DFT results

| compound | symmetry | functional | result |
|---|---|---|---|
| Mg6La2Ge3 | P-62m, #189 | DFT (r2SCAN) | Fermi-level DOS projected onto La 5d orbitals (per eV per La atom) 0.26; Fermi-level DOS projected onto La 4f orbitals (per eV per La atom) 0.033; Fermi-level DOS projected onto Ge 4s orbitals (per eV per Ge atom) 0.009; Fermi-level DOS projected onto Ge 4p orbitals (per eV per Ge atom) 0.070 |
| ordered Ta0.5Nb1.5Ni | Fmm2, #42 | DFT (r2SCAN) | Fermi-level DOS projected onto Ta 5d orbitals (per eV per Ta atom) 1.03; Fermi-level DOS projected onto Nb 4d orbitals (per eV per Nb atom) 1.16; Fermi-level DOS projected onto Ni 3d orbitals (per eV per Ni atom) 0.55 |
| Ga2MgSc | P4/mmm, #123 | DFT (r2SCAN) | Fermi-level DOS projected onto Sc 3d orbitals (per eV per Sc atom) 0.54; Fermi-level DOS projected onto Ga 4s orbitals (per eV per Ga atom) 0.028; Fermi-level DOS projected onto Ga 4p orbitals (per eV per Ga atom) 0.19 |
| BaPtGa6 | P4/mmm | DFT (r2SCAN) | Fermi-level DOS projected onto Ba 5d orbitals (per eV per Ba atom) 0.30; Fermi-level DOS projected onto Pt 5d orbitals (per eV per Pt atom) 0.13; Fermi-level DOS projected onto Ga 4s orbitals (per eV per Ga atom) 0.036; Fermi-level DOS projected onto Ga 4p orbitals (per eV per Ga atom) 0.25 |
| Sn5Fe3Y2 | C2/m, #12 | DFT (r2SCAN) | Fermi-level DOS projected onto Y 4d orbitals (per eV per Y atom) 0.46; Fermi-level DOS projected onto Fe 3d orbitals (per eV per Fe atom) 0.67; Fermi-level DOS projected onto Sn 5s orbitals (per eV per Sn atom) 0.038; Fermi-level DOS projected onto Sn 5p orbitals (per eV per Sn atom) 0.17 |
| Au2La4N | Cmce, #64 | DFT (r2SCAN) | Fermi-level DOS projected onto La 5d orbitals (per eV per La atom) 0.84; Fermi-level DOS projected onto La 4f orbitals (per eV per La atom) 0.072; Fermi-level DOS projected onto Au 5d orbitals (per eV per Au atom) 0.066; Fermi-level DOS projected onto N 2p orbitals (per eV per N atom) 0.057 |
| Ti3B3N | Cmcm | DFT (r2SCAN) | Fermi-level DOS projected onto Ti 3d orbitals (per eV per Ti atom) 0.56; Fermi-level DOS projected onto B 2p orbitals (per eV per B atom) 0.052; Fermi-level DOS projected onto N 2p orbitals (per eV per N atom) 0.050 |
| Sc4Ir5Zn | P4/mmm | DFT (r2SCAN) | Fermi-level DOS projected onto Sc 3d orbitals (per eV per Sc atom) 0.16; Fermi-level DOS projected onto Ir 5d orbitals (per eV per Ir atom) 0.17; Fermi-level DOS projected onto Zn 3d orbitals (per eV per Zn atom) 0.009 |
| MgPdPt2 | P4/mmm | DFT (r2SCAN) | Fermi-level DOS projected onto Pd 4d orbitals (per eV per Pd atom) 1.07; Fermi-level DOS projected onto Pt 5d orbitals (per eV per Pt atom) 1.04 |
| AgTi2N | R-3m, #166 | DFT (r2SCAN) | Fermi-level DOS projected onto Ti 3d orbitals (per eV per Ti atom) 0.47; Fermi-level DOS projected onto Ag 4d orbitals (per eV per Ag atom) 0.048; Fermi-level DOS projected onto N 2p orbitals (per eV per N atom) 0.031 |
| Sn2Ga2Au7Ca | Cmmm, #65 | DFT (r2SCAN) | Fermi-level DOS projected onto Ca 3d orbitals (per eV per Ca atom) 0.27; Fermi-level DOS projected onto Au 5d orbitals (per eV per Au atom) 0.065; Fermi-level DOS projected onto Ga 4s orbitals (per eV per Ga atom) 0.088; Fermi-level DOS projected onto Ga 4p orbitals (per eV per Ga atom) 0.27; Fermi-level DOS projected onto Sn 5s orbitals (per eV per Sn atom) 0.10; Fermi-level DOS projected onto Sn 5p orbitals (per eV per Sn atom) 0.36 |
| AmScCsSe5 | Cmcm, #63 | r2SCAN+rVV10 | Fermi-level DOS projected onto Sc 3d orbitals (per eV per Sc atom) 0.080; Fermi-level DOS projected onto Am 6d orbitals (per eV per Am atom) 0.095; Fermi-level DOS projected onto Am 5f orbitals (per eV per Am atom) 1.21; Fermi-level DOS projected onto Se 4p orbitals (per eV per Se atom) 0.24 |